Calculated properties

Formula & Space group & Method & Result \\
\hline
C22H24N2NiO8 & P-1, #2 & r²SCAN+rVV10 & volume of the unit cell 489.1 Å³; number of formula units Z 1 \\
CeO2 & P4_2/mnm, #136 & PBE & volume of the unit cell (6 atoms) 96.64 Å³; volume per atom 16.11 Å³ \\